Ge₂SbS₃(100) surface (P2₁/m), top layer S, then Ge by r2SCAN+rVV10 => outer atoms move out from slab middle (S) 0.02 Å
PrCo2B2C (I4/mmm), (001) surface, ending in half a plane of PrC over B by r²SCAN => outer atoms move out from slab middle (C) -0.94 Å, outer atoms move out from slab middle (Pr) -0.24 Å
Cs3Nb2Br9 (P63/mmc), (0001) surface, ending in Cs over 3 Br by r2SCAN+rVV10 => outer atoms move out from slab middle (Cs) -0.11 Å
ZnNiPdF₆(101̄0) surface (P3̄1c), top layer ZnF₂ (out of ZnNiF₄), then NiF₂ (out of ZnNiF₄) and Pd₂F₄ by r2SCAN+U => outer atoms move out from slab middle (F) -0.04 Å, outer atoms move out from slab middle (Zn) -0.34 Å